Computed values

Ca2WN3 (space group P-1, #2) by r²SCAN -> highest infrared-active longitudinal optical mode frequency 945 cm-1
La3O3S (space group R-3, #148) by r²SCAN -> highest infrared-active longitudinal optical mode frequency 494 cm-1
CaZnFe(AsO4)2(O2) (space group P-1) by r²SCAN+U and HSE06 -> highest infrared-active longitudinal optical mode frequency 962 cm-1
Sr3BiN (space group P63/mmc, #194) by r²SCAN and r²SCAN+rVV10 -> highest infrared-active longitudinal optical mode frequency 451 cm-1